1. BaAl₂Si₂O₈ (barium aluminosilicate) [C2/c, no. 15], 300 K: r²SCAN median free path (heat carriers) 7.2 nm, median speed (heat carriers) 2.4 km/s, median lifetime (heat carriers) 3.7 ps
2. Sr2NiTeO6 [P21/c], at 300 K: r²SCAN+U median free path (heat carriers) 11 nm, median speed (heat carriers) 2.8 km/s, median lifetime (heat carriers) 3.7 ps
3. GaAl7N8 [Cm], at 300 K: r²SCAN median free path (heat carriers) 650 nm, median speed (heat carriers) 5.6 km/s, median lifetime (heat carriers) 100 ps
4. Ca₂Co₃O₈ [P1̄, no. 2], 300 K: r²SCAN+U median free path (heat carriers) 64 nm, median speed (heat carriers) 3.9 km/s, median lifetime (heat carriers) 14 ps
5. CuBSe2 [Pna21], at 300 K: r²SCAN median free path (heat carriers) 160 nm, median speed (heat carriers) 2.8 km/s, median lifetime (heat carriers) 47 ps
6. Sc2GeBr2 [R-3m], at 600 K: r²SCAN+rVV10 median free path (heat carriers) 17 nm, median speed (heat carriers) 2.3 km/s, median lifetime (heat carriers) 6.6 ps
7. MnZrSnO₆ [P4₂nm, no. 102], 300 K: r²SCAN+U median free path (heat carriers) 50 nm, median speed (heat carriers) 3.8 km/s, median lifetime (heat carriers) 12 ps
8. FeAsP [Pmn2₁, no. 31], 300 K: r²SCAN median free path (heat carriers) 59 nm, median speed (heat carriers) 3.5 km/s, median lifetime (heat carriers) 17 ps